First-principles data

| formula | symmetry | functional | remark | result |
|---|---|---|---|---|
| WMnRuAl | F-43m, no. 216 | MACE-MPA-0 (machine-learned potential) | - | volume of the unit cell (16 atoms) 219.0 Å³ |
| Ta<sub>6</sub>NbW<sub>3</sub> | P4/mmm, no. 123 | r2SCAN | - | volume of the unit cell (10 atoms) 172.8 Å³; volume per atom 17.28 Å³ |
| NbAu<sub>4</sub> | I4/m, no. 87 | TM | - | volume of the unit cell 170.5 Å³; number of formula units Z 2 |
| GaAlPN | I2<sub>1</sub>2<sub>1</sub>2<sub>1</sub>, no. 24 | PET-OMat-S (machine-learned potential) | - | volume of the unit cell (16 atoms) 245.0 Å³; volume per atom 15.31 Å³ |
| ZrTa5C2 | P4/mmm | r2SCAN | - | volume of the unit cell (8 atoms) 125.4 Å³; volume per atom 15.67 Å³ |
| TlBr2I | P63/mmc | PBEsol | - | volume of the unit cell 379.5 Å³; number of formula units Z 2 |
| LaOI | P4/nmm, no. 129 | r²SCAN+D4 | - | volume of the unit cell (Z = 2) 160.5 Å³ |
| Ta<sub>3</sub>Ru | Fm-3m, no. 225 | PBEsol | - | volume of the unit cell 261.2 Å³; number of formula units Z 4 |
| AlWO<sub>5</sub> | P-42<sub>1</sub>m, no. 113 | r²SCAN+rVV10 | - | volume of the unit cell (Z = 8) 627.2 Å³ |
| Mn<sub>2</sub>RuGe | Ama2, no. 40 | PBEsol | doubtful | volume of the unit cell 198.2 Å³; number of formula units Z 4 |
| K2ClI | P4/mmm | r2SCAN | - | volume of the unit cell 154.9 Å³; number of atoms in the cell 4; volume per atom 38.73 Å³ |
| BaAg<sub>4</sub>Al | P-6m2, no. 187 | r2SCAN | - | volume of the unit cell 134.8 Å³; number of atoms in the cell 6 |
| hexagonal Li<sub>3</sub>P | - | PBEsol | - | volume of the unit cell 114.8 Å³; number of formula units Z 2 |
| CdSnO<sub>2</sub> | I4mm, no. 107 | PBEsol+D3(BJ) | - | volume of the unit cell 139.3 Å³; number of formula units Z 2 |
| triclinic ZnMoO<sub>4</sub> | - | LDA | - | volume of the unit cell 496.8 Å³; number of atoms in the cell 36 |
| SrCaMgPSb | Cmc2<sub>1</sub>, no. 36 | SevenNet-l3i5 (machine-learned potential) | - | volume of the unit cell (Z = 4) 574.5 Å³; volume per atom 28.72 Å³ |